WVTiC3 [P-6] by HSE -> bulk modulus K 288 GPa
C6H5Ag2BrO5S [P21/c] by r2SCAN+rVV10 -> hole density-of-states effective mass 4.1 m_e, hole effective density of states (Nv) at room temperature 2.1e+20 cm^-3, energy separation ΔE to the next valence band 0.00 eV
B2 YAu by PET-OMat (a learned potential that was trained on PBE), at its own relaxed structure and not DFT's -> enthalpy of formation -0.89 eV atom⁻¹
Y3LuZn2In2 [I4mm] by SevenNet-l3i5 (machine-learned potential) (remark: doubtful: it relaxed to a cell whose proportions differ from the given one's by over 8%) -> enthalpy of formation -0.43 eV atom⁻¹
Y6Si2AsTe3 [P-1], neutral Y vacancy defect (VY) (next to 3 Si and 3 Te), 36-atom cell by MS0 -> DOS within ~0.4 eV of E_F 0.227 states/eV per atom
SrZnFe(PO4)2 [P-1] by r2SCAN+U -> bulk/shear modulus ratio 2.17, longitudinal wave velocity 5.81 km s⁻¹, speed of sound (transverse waves) 3.10 km s⁻¹, average sound velocity 3.47 km s⁻¹, Debye temperature 451 K, minimum lattice thermal conductivity 1.3 W/(m K)
TiRhPdCu [Pmmm] by GGA-PBEsol -> lowest optical phonon frequency at Γ (imaginary shown as negative) 142.7 cm⁻¹, λ 0.091, electron mean free path at room temperature 28.33 nm
CaMgAg2Al2 [P-3m1] by r²SCAN -> real part of the relative permittivity at 633 nm -8.2, absorptive part ε_2 of the complex permittivity for 633 nm light 15